Calculated properties

Calculations on Ge₄HfSc in No. 12 (slab: large) with DFT (r2SCAN) yield an adsorption energy of F by r2SCAN of -1.77 eV.